* KLi2NpBr6 [#146]: r2SCAN+U hull distance 49 meV atom⁻¹, D_calc 4.19 g cm⁻³
* PbZnP2O7 [P21/c]: r²SCAN hull distance 0.0 meV atom⁻¹, E_coh 4.99 eV atom⁻¹, D_calc 5.21 g cm⁻³, SOC-corrected formation energy -2.145 eV atom⁻¹